DFT results

- indium(I) bromide (Cmcm): PBE0 cell volume 271.0 Å³, number of formula units Z 4, volume per atom 33.87 Å³